Computed values

Calculations on WNbS2TeSe in Pm with HISS+SOC (remark: doubtful: it includes the strain energy of another functional's geometry) yield an energy of mixing from WNbS2Se2 and WNbS2Te2 in the R3m structure of -7.547 meV/atom.